Simulation summary

cubic Laves phase Zn2Hf | r2SCAN | energy above hull: 0.0 meV/atom | cohesive energy: 3.39 eV/atom | states at Fermi level: 0.45 per eV per atom | unenhanced Sommerfeld coefficient: 3.15 mJ/(mol K²) | density: 10.62 g/cm³ | formation energy with spin-orbit coupling: -0.286 eV/atom; vs experimental value: Sommerfeld coefficient 19.8 mJ/(mol K²) (cubic Laves phase (MgCu2 type), zero field, heat-pulse calorimetry)
CeEu2B2N4 [Immm] | r2SCAN | energy above hull: 26 meV/atom | cohesive energy: 5.78 eV/atom | states at Fermi level: 0.80 per eV per atom | unenhanced Sommerfeld coefficient: 17.01 mJ/(mol K²) | density: 7.35 g/cm³